DFT results

According to HSE06, arsenic incorporated on the tellurium sublattice adjacent to a cadmium-site vacancy (As_Te–V_Cd) in CdTe (remark: As_Te–v_Cd(+3) can rearrange into a lower defect; As_Te–v_Cd can rearrange into a lower defect) has a M_tot (q = +3) of 0 μB.

According to HSE06, As on Si's site next to interstitial N in diamond cubic Si in Fd-3m has a M_tot (q = +2) of 0 μB and a M_tot (q = 0) of 0 μB.